First-principles data

Crystal; Space group; Functional; Result
tetragonal SbGa2AlN4; P-42m; PBEsol; cell volume V (Z = 1) 102.4 Å³
monoclinic Mg2MnTa2O8; C2/c; r²SCAN+U; "conventional cell volume 593.8 Å³; number of formula units Z 4"